Computed values

1. Zn2CsSbBr8 in R-3: r2SCAN+rVV10 density-of-states mass of conduction electrons 1.5 m_0, effective density of states in the conduction band at 300 K 4.8e+19 per cm³, energy difference between the first and second conduction bands 0.19 eV, effective mass of holes 8.2 m_0, m*_DOS,h 13 m_0, effective density of states in the valence band at 300 K 1.2e+21 per cm³
2. OsC4O4Cl2 (osmium tetracarbonyl dichloride) in P4_2/mnm: r2SCAN+rVV10 density-of-states mass of conduction electrons 12 m_0, effective density of states in the conduction band at 300 K 1e+21 per cm³, energy difference between the first and second conduction bands 0.00 eV, effective mass of holes 4.1 m_0, m*_DOS,h 8.9 m_0, effective density of states in the valence band at 300 K 6.7e+20 per cm³
3. CoMnTeO6 in P42nm: r2SCAN+U density-of-states mass of conduction electrons 0.40 m_0, effective density of states in the conduction band at 300 K 6.4e+18 per cm³, energy separation to the next conduction band of the same spin 0.10 eV, energy distance to the bottom of the conduction band of opposite spin 1.15 eV, effective mass of holes 2.8 m_0, m*_DOS,h 5.2 m_0
4. FeP2O6 in C2/c: r2SCAN+U density-of-states mass of conduction electrons 14 m_0, effective density of states in the conduction band at 300 K 1.3e+21 per cm³, energy separation to the next conduction band of the same spin 0.00 eV, effective mass of holes 20 m_0, m*_DOS,h 13 m_0, effective density of states in the valence band at 300 K 1.2e+21 per cm³
5. OsBi2SrO8 in Cmmm: r²SCAN density-of-states mass of conduction electrons 0.48 m_0, effective density of states in the conduction band at 300 K 8.4e+18 per cm³, energy difference between the first and second conduction bands 0.96 eV, effective mass of holes 0.43 m_0, m*_DOS,h 1.5 m_0, effective density of states in the valence band at 300 K 4.6e+19 per cm³
6. MgNiVO9P2 in Pnma: r2SCAN+U density-of-states mass of conduction electrons 11 m_0, effective density of states in the conduction band at 300 K 9.1e+20 per cm³, energy separation to the next conduction band of the same spin 0.00 eV, effective mass of holes 12 m_0, m*_DOS,h 10 m_0, effective density of states in the valence band at 300 K 8.3e+20 per cm³
7. Rb2TeS2 in Cmc2_1: r2SCAN+rVV10 density-of-states mass of conduction electrons 1.8 m_0, effective density of states in the conduction band at 300 K 6e+19 per cm³, energy difference between the first and second conduction bands 0.19 eV, effective mass of holes 1.8 m_0, m*_DOS,h 2.4 m_0, effective density of states in the valence band at 300 K 9.1e+19 per cm³
8. Pb2Cs2Te2Se in C2/m: r2SCAN+rVV10 density-of-states mass of conduction electrons 1.4 m_0, effective density of states in the conduction band at 300 K 4e+19 per cm³, energy difference between the first and second conduction bands 0.70 eV, effective mass of holes 0.68 m_0, m*_DOS,h 1.4 m_0, effective density of states in the valence band at 300 K 4.2e+19 per cm³
9. C11H16Cu3N6OS3 in P-1: r2SCAN+rVV10 density-of-states mass of conduction electrons 14 m_0, effective density of states in the conduction band at 300 K 1.3e+21 per cm³, energy separation to the next conduction band of the same spin 0.37 eV, effective mass of holes 2.9 m_0, intralayer hole effective mass 1.9 m_0, m*_DOS,h 6.6 m_0
10. Nd5As2O10Cl in C2/m: r²SCAN density-of-states mass of conduction electrons 0.80 m_0, effective density of states in the conduction band at 300 K 1.8e+19 per cm³, energy difference between the first and second conduction bands 0.31 eV, effective mass of holes 5.0 m_0, m*_DOS,h 7.6 m_0, effective density of states in the valence band at 300 K 5.3e+20 per cm³
11. TlCuPuSe3 in Cmcm: r2SCAN+rVV10 density-of-states mass of conduction electrons 7.9 m_0, effective density of states in the conduction band at 300 K 5.6e+20 per cm³, energy separation to the next conduction band of the same spin 0.00 eV, energy distance to the bottom of the conduction band of opposite spin 1.39 eV, effective mass of holes 2.9 m_0, m*_DOS,h 3.6 m_0
12. ZnSn3P4O14 in P2_1/c: r²SCAN density-of-states mass of conduction electrons 4.6 m_0, effective density of states in the conduction band at 300 K 2.5e+20 per cm³, energy difference between the first and second conduction bands 0.00 eV, effective mass of holes 1.7 m_0, m*_DOS,h 5.1 m_0, effective density of states in the valence band at 300 K 2.9e+20 per cm³
13. Bi2GaLiRb2 in Ibam: r2SCAN+rVV10 density-of-states mass of conduction electrons 3.7 m_0, effective density of states in the conduction band at 300 K 1.8e+20 per cm³, energy difference between the first and second conduction bands 0.00 eV, effective mass of holes 0.54 m_0, m*_DOS,h 1.1 m_0, effective density of states in the valence band at 300 K 2.7e+19 per cm³
14. K2SnCl4·H2O in Pnma: r²SCAN density-of-states mass of conduction electrons 2.8 m_0, effective density of states in the conduction band at 300 K 1.2e+20 per cm³, energy difference between the first and second conduction bands 0.00 eV, effective mass of holes 4.9 m_0, m*_DOS,h 10 m_0, effective density of states in the valence band at 300 K 8.1e+20 per cm³
15. NiH2F6 in C2/c: r2SCAN+U density-of-states mass of conduction electrons 38 m_0, effective density of states in the conduction band at 300 K 5.8e+21 per cm³, energy separation to the next conduction band of the same spin 0.00 eV, effective mass of holes 21 m_0, m*_DOS,h 14 m_0, effective density of states in the valence band at 300 K 1.3e+21 per cm³
16. rock-salt sodium iodide: r2SCAN+rVV10 density-of-states mass of conduction electrons 0.28 m_0, effective density of states in the conduction band at 300 K 3.7e+18 per cm³, energy difference between the first and second conduction bands 3.80 eV, effective mass of holes 1.7 m_0, m*_DOS,h 4.8 m_0, effective density of states in the valence band at 300 K 2.6e+20 per cm³